DFT results

- non-crystalline (Sc<sub>0.46</sub>Al<sub>0.33</sub>La<sub>0.21</sub>)<sub>2</sub>O<sub>3</sub>: r²SCAN+rVV10 (remark: a learned potential made the glass) harmonic lattice specific heat C<sub>V</sub> at 100 K 0.206 kJ/(kg K), harmonic lattice specific heat C<sub>V</sub> at 150 K 0.330 kJ/(kg K), harmonic lattice specific heat C<sub>V</sub> at 200 K 0.429 kJ/(kg K), harmonic lattice specific heat C<sub>V</sub> at 250 K 0.503 kJ/(kg K), harmonic lattice specific heat C<sub>V</sub> at 300 K 0.557 kJ/(kg K), harmonic lattice specific heat C<sub>V</sub> at 400 K 0.627 kJ/(kg K)